Q: What does r²SCAN give for Cu4ZrTe4 [I-42m]?
A: The M_tot per f.u. is 0.00 μ_B.

Task: estimate the r2SCAN+rVV10 result for Sn3O5Te [P-62m].
Answer: M_tot per f.u. 0.00 μ_B

Q: What does r²SCAN give for orthorhombic SrCa₂Fe₂O₅ [Immm, orthorhombic]?
A: The M_tot per f.u. is 0.00 μ_B.

Q: What does r2SCAN+rVV10 give for triclinic PbGa₂GeS₆ [P1, triclinic]?
A: The M_tot per f.u. is 0.00 μ_B.